First-principles data

compound  symmetry  case  functional  remark  ΔHf [eV/atom]  expt.
Ba3CuGa3  C2/m, No. 12  -  r²SCAN  -  -0.34  -
O7Si2VZr  C2, No. 5  -  r2SCAN+U  -  -3.12  -
F8Hg2PbSr  I-4m2, No. 119  -  r²SCAN  -  -2.51  -
AlBi2CrO6  R3, No. 146  -  r2SCAN+rVV10  -  -2.12  -
β-Cr2N  P-31m  -  BLYP  doubtful: it includes the strain energy of another functional's geometry  -0.28  formation enthalpy = -126 kJ/mol (298 K)
Sr2CoZnO2S2  P3m1  -  optB88-vdW  doubtful: it includes the strain energy of another functional's geometry  -2.04  -
Ca2CrGe3Pt4  P-4m2, No. 115  -  r²SCAN  -  -0.78  -
LaOsSi  P4/nmm, No. 129  -  r²SCAN  -  -0.71  -
C6NTi7  R-3, No. 148  -  r²SCAN  -  -1.14  -
Pd4Cu3Zn2  P-3m1  -  r²SCAN  -  -0.32  -
Be3Sb2  Ia-3  no spin  r²SCAN  -  0.26  -
AlAm2H7  C2/c, No. 15  -  r²SCAN  -  -0.43  -